First-principles data

* Ba3SiO5 (I4/mcm), Si vacancy: HSE (-2/-4) CTL above the VBM 1.89 eV, (-2/-4) CTL below the CBM 3.12 eV